DFT results

HSE06 hybrid DFT run on BaPbSn2O6 (R3) finished: unit-cell volume (hexagonal axes, 30 atoms) = 497.7 Å³
r2SCAN meta-GGA run on cubic La4As3 (I-43d, no. 220) finished: unit cell volume = 785.1 Å³, number of formula units Z = 4
r2SCAN meta-GGA run on tetragonal AgZrGe2 (P4/nmm, no. 129) finished: unit cell volume = 144.5 Å³, number of formula units Z = 2, volume per atom = 18.06 Å³
WC run on ReAlSi (I4mm) finished: cell volume = 81.21 Å³, number of atoms in the cell = 6
DFT (PBEsol) run on Zr2Cu3AgGe4 (C222) finished: unit cell volume (20 atoms) = 316.6 Å³
r2SCAN+D3(BJ) run on triclinic Si20H46N2O2Zn2 (P-1, no. 2) finished: volume of the unit cell = 961.8 Å³, number of formula units Z = 1
SevenNet-0 (machine-learned potential) run on Cu2MnZrS4 (Fmm2) finished: unit cell volume = 655.5 Å³, number of atoms in the cell = 32
EAM (force field) run on triclinic AlMo4W (P-1, no. 2) finished: unit cell volume = 95.77 Å³, number of atoms in the cell = 6
AM05 run on monoclinic SnGe2Si5 (Cm, no. 8) finished: cell volume V = 362.0 Å³, number of formula units Z = 2
DFT-LDA run on cubic rubidium tantalate (Pm-3m, no. 221) finished: cell volume V (Z = 1) = 63.40 Å³
r2SCAN+U run on triclinic Mg3V4P6O24 (P-1, no. 2) finished: volume of the unit cell = 407.0 Å³, number of atoms in the cell = 37, volume per atom = 11.00 Å³
rVV10 run on cerussite (lead(II) carbonate) finished: unit cell volume = 276.2 Å³, number of formula units Z = 4, volume per atom = 13.81 Å³
DFT (PBE) run on rhombohedral AlYN2 (R3m, no. 160) finished: unit cell volume (hexagonal axes) = 173.0 Å³, number of atoms in the cell = 12, volume per atom = 14.42 Å³
r2SCAN meta-GGA run on rhombohedral Zn3HgS3Te (R3m, no. 160) finished: unit cell volume (hexagonal axes) = 552.9 Å³, number of atoms in the cell = 24
GFN1-xTB (tight binding) run on hexagonal SnGe (P6_3mc, no. 186) finished: conventional cell volume (4 atoms) = 113.1 Å³
PET-MAD-S 1.6 (machine-learned potential) run on SiC (P3m1) finished: unit-cell volume (6 atoms) = 64.32 Å³
r2SCAN meta-GGA run on monoclinic Ca3Sr2Ba4 (C2/m, no. 12) finished: conventional cell volume (Z = 2) = 1008 Å³, volume per atom = 56.01 Å³
CHGNet 0.3.0 (machine-learned potential) run on rhombohedral diiron trioxide (R-3c, no. 167) finished: volume of the unit cell (hexagonal axes) = 320.1 Å³, number of formula units Z = 6, volume per atom = 10.67 Å³
DFT (PBEsol) run on monoclinic Sn2GeSi5 (Cm, no. 8) finished: unit cell volume = 376.9 Å³, number of formula units Z = 2
PET-OMAD-S (machine-learned potential) run on BeZn4Se5 (R3m) finished: volume of the conventional unit cell (hexagonal axes) = 638.4 Å³, number of formula units Z = 3
r2SCAN+U run on monoclinic TiCoY2O6 (P2_1/m, no. 11) finished: unit cell volume = 228.2 Å³, number of formula units Z = 2, volume per atom = 11.41 Å³
DFT-LDA run on orthorhombic MgK2BrClI2 (Immm, no. 71) finished: unit-cell volume = 431.1 Å³, number of formula units Z = 2
r2SCAN meta-GGA run on PdInPb (F-43m) finished: cell volume V (12 atoms) = 284.2 Å³
r2SCAN meta-GGA run on Mg4CdO5 (I4/m) finished: unit-cell volume = 202.4 Å³, number of formula units Z = 2
BEEF-vdW run on tetragonal Ru5NiNb4Ti2 (I4/mmm, no. 139) finished: unit cell volume = 368.9 Å³, number of formula units Z = 2
r2SCAN meta-GGA run on rock-salt neptunium monosulfide finished: cell volume V (8 atoms) = 176.2 Å³
HISS run on trigonal Zn5HgMg2S8 (P3m1, no. 156) finished: cell volume (16 atoms) = 335.6 Å³, volume per atom = 20.97 Å³
r2SCAN meta-GGA run on orthorhombic magnesium diselenite (Pbcn, no. 60) finished: volume of the unit cell (32 atoms) = 428.8 Å³, volume per atom = 13.40 Å³
DFT (PBEsol) run on tetragonal Ru4SrCsAs4 (P4/mmm, no. 123) finished: volume of the conventional unit cell (10 atoms) = 213.4 Å³
DFT-LDA run on triclinic Ge3Se4O2 (P1, no. 1) finished: unit cell volume = 194.2 Å³, number of atoms in the cell = 9
optB88-vdW run on hexagonal scandium monosulphide (P-6m2, no. 187) finished: volume of the conventional unit cell = 36.22 Å³, number of formula units Z = 1
DFT (PBEsol) run on HfAuAg4 (F-43m) finished: unit-cell volume = 421.4 Å³, number of atoms in the cell = 24, volume per atom = 17.56 Å³